We ran r2SCAN + SOC on C6H14N4S2 in P-1 and found that its VB spin splitting is 0.00 meV, its valence-band spin-splitting constant is 0.00 eV Å, its conduction-band spin splitting is 0.00 meV and its conduction-band spin-splitting coefficient α is 0.00 eV Å.
We ran r2SCAN+U on layered Li2MnO3 in C2/m and found that its hole effective mass m$_{h}$* at 2° from [100] is 9.7 m_e and its m$_{h}$* along b is 13 m_e.